DFT results

| Compound | Symmetry | System | Theory | Remark | Defect formation energy at the valence band maximum (q = +1) [eV] | Defect formation energy at the valence band maximum (q = -1) [eV] |
|---|---|---|---|---|---|---|
| Ca2 Hf1 O6 Zr1 | P2<sub>1</sub>/c | H interstitial (H<sub>i</sub>), at the defect's most favorable μ limit | r²SCAN with HSE06 band edges | further charges may be stable | -2.03 | 6.59 |